Simulation summary

Task: estimate the DFT-r2SCAN result for BaSrV2O6 (P4/mmm).
Answer: compression modulus 191 GPa

Task: estimate the r2SCAN+rVV10 shifted to the HSE06 gap result for Cl6K2LiLu (Fm-3m).
Answer: photon energy hν at the 10 per micron onset of direct absorption 6.84 eV, absorption coefficient at 589 nm from direct transitions 0.00 per μm and ideal PCE at 0.5 μm absorber thickness (direct transitions only) 0.0 %

Q: What does r2SCAN+U+rVV10 give for tungsten pentafluoride (C2/c)?
A: The E_hull is 56 meV/atom and the D_calc is 5.88 g/cm³.

Q: What does DFT-HSE06 give for a gold substitutional on nickel in CuAl2-type NiTa2 (substituted fraction x = 1/8)?
A: The energy of substitution is 0.85 eV.

Task: estimate the r2SCAN+rVV10 and r2SCAN result for CdMg2Se5Zn2 (Imm2).
Answer: Fröhlich coupling constant α for electrons 0.527, binding energy of the electron polaron 17 meV, conduction-band polaron mass 0.18 m₀, hole Fröhlich coupling constant 1.20, hole polaron stabilization energy 40 meV and m_pol (holes) 0.82 m₀

Q: What does r2SCAN+rVV10 give for C8H8N6O12 (P-1)?
A: The E_hull is 628 meV/atom, the atomization energy per atom is 4.49 eV atom⁻¹ and the D_calc is 1.75 g/cm³.

Task: estimate the DFT-r2SCAN result for Ag7NbS6 (P1).
Answer: calculated minimum direct energy gap 0.95 eV

Q: What does r2SCAN+rVV10 give for TbMgSb (I4/mmm)?
A: The D_calc is 6.82 g/cm³, the energy relative to the most stable decomposition products is 52 meV/atom and the electronic density of states at the Fermi level N(EF) is 0.33 per eV per atom.

Task: estimate the r2SCAN+U result for Ni4O5Zn (Immm) (T = 300 K).
Answer: κ_lat 23 W/(m K), lattice thermal conductivity κl in the absence of isotopic disorder 24 W/(m K), κ_lat (grain size 100 nm) 10 W/(m K), lattice contribution to the thermal diffusivity 6.4 mm²/s, isochoric heat capacity per unit volume 3.66 MJ/(m³ K) and anharmonic phonon linewidth as a percentage of phonon frequency (weighted by heat capacity) 2.1

Task: estimate the DFT-r2SCAN result for CFe2Ge2YZr (Cm).
Answer: maximum spin moment within an atomic sphere 2.29 μB

Q: What does DFT-r2SCAN give for Al3FeLa (Pm-3m)?
A: The N(EF) is 0.24 per eV per atom.

Task: estimate the DFT-r2SCAN result for GePd3Y4 (Pmm2).
Answer: yttrium 4d density of states at the Fermi energy per eV per yttrium atom 0.85, palladium 4d density of states at the Fermi energy per eV per palladium atom 0.10, germanium 4s density of states at the Fermi energy per eV per germanium atom 0.029 and germanium 4p density of states at the Fermi energy per eV per germanium atom 0.46